DFT results

GGA-PBEsol run on LaYRu2Ge2Si4 [Amm2] finished: unit cell volume (Z = 2) = 355.5 Å³
r²SCAN+rVV10 run on Th2CSe [R-3m] finished: unit cell volume (hexagonal axes) = 271.7 Å³, number of formula units Z = 3, volume per atom = 22.64 Å³
AM05 run on BaLaO [P4/nmm] finished: unit-cell volume (6 atoms) = 226.6 Å³
r²SCAN run on CaAs2Se4 [P21/c] finished: conventional cell volume = 1561 Å³, number of formula units Z = 8
r²SCAN run on Ni3Pt5Si4 [C2] finished: unit cell volume = 342.5 Å³, number of atoms in the cell = 24
r²SCAN+U run on Zn10Ni3O16 [Pmn21] finished: volume of the unit cell (Z = 2) = 584.6 Å³
rev-vdW-DF2 run on ZrMoSnS6 [P3m1] finished: volume of the conventional unit cell (9 atoms) = 187.6 Å³
r²SCAN+D4 run on (C2H6SBr)2(TeBr6) [P-1] finished: cell volume V = 506.5 Å³, number of formula units Z = 1